Computed values

Rb6Ba4Cu12Se13 in Im-3
functional: r²SCAN+rVV10 shifted to the HSE06 gap
absorption coefficient at 589 nm from direct transitions: 4.0 per μm
ideal solar conversion efficiency of a 0.5 micron thick PV cell without phonon-assisted absorption: 26.0 %